First-principles data

| formula | space group | functional | result |
|---|---|---|---|
| NdB2C2 | P4/mbm | r2SCAN | resistivity times mean free path along worst axis 15.6 ×10⁻¹⁶ Ω m² |
| Pt3La3Ge | C2/m | r2SCAN | resistivity times mean free path along worst axis 30.6 ×10⁻¹⁶ Ω m² |
| Au2MnMg | P4/mmm | r2SCAN | resistivity times mean free path along worst axis 10.2 ×10⁻¹⁶ Ω m²; spin polarisation of current 15 % |
| ReIr2 | Cmcm | r2SCAN | resistivity times mean free path along worst axis 21.4 ×10⁻¹⁶ Ω m² |
| Ag4Mg8Sr | I4/mmm | r2SCAN | resistivity times mean free path along worst axis 14.0 ×10⁻¹⁶ Ω m² |
| MgFe6Ge4 | R-3m | r2SCAN | resistivity times mean free path along worst axis 70.1 ×10⁻¹⁶ Ω m² |
| In3Ti13 | Amm2 | r2SCAN | resistivity times mean free path along worst axis 52.2 ×10⁻¹⁶ Ω m²; spin polarisation of current 21 % |
| Y8Te | P-62m | r2SCAN | resistivity times mean free path along worst axis 73.3 ×10⁻¹⁶ Ω m² |
| Rh3Zr2Mg2 | R-3m | r2SCAN | resistivity times mean free path along worst axis 22.5 ×10⁻¹⁶ Ω m² |
| Ti4MnIn3 | P4/mmm | r2SCAN | resistivity times mean free path along worst axis 53.6 ×10⁻¹⁶ Ω m² |
| SnZn2Pt2RhY3 | Amm2 | r2SCAN | resistivity times mean free path along worst axis 32.2 ×10⁻¹⁶ Ω m² |
| UFe2Ge2 | I4/mmm | r2SCAN | resistivity times mean free path along worst axis 18.1 ×10⁻¹⁶ Ω m²; spin polarisation of current 51 % |
| Mo4V3Ti4 | C2/m | r2SCAN | resistivity times mean free path along worst axis 25.3 ×10⁻¹⁶ Ω m² |
| Ga5InCu | P4/mmm | r2SCAN | resistivity times mean free path along worst axis 8.67 ×10⁻¹⁶ Ω m² |
| Ni9VTi2 | P4/mmm | r2SCAN | resistivity times mean free path along worst axis 43.7 ×10⁻¹⁶ Ω m²; spin polarisation of current 2 % |
| Au2AgBa | R-3m | r2SCAN | resistivity times mean free path along worst axis 62.6 ×10⁻¹⁶ Ω m² |
| Ga2AuBaGe | P4mm | r2SCAN | resistivity times mean free path along worst axis 41.1 ×10⁻¹⁶ Ω m² |
| CoLaSi3 | Cmmm | r2SCAN | resistivity times mean free path along worst axis 33.8 ×10⁻¹⁶ Ω m² |
| AlMg5Sc6 | Cmmm | r2SCAN | resistivity times mean free path along worst axis 18.8 ×10⁻¹⁶ Ω m² |
| Hf8Si | I4/mmm | r2SCAN | resistivity times mean free path along worst axis 17.9 ×10⁻¹⁶ Ω m² |
| In8AuLa2 | P4/mmm | r2SCAN | resistivity times mean free path along worst axis 27.3 ×10⁻¹⁶ Ω m² |
| GaCo2FeN | P4/mmm | r2SCAN | resistivity times mean free path along worst axis 20.0 ×10⁻¹⁶ Ω m² |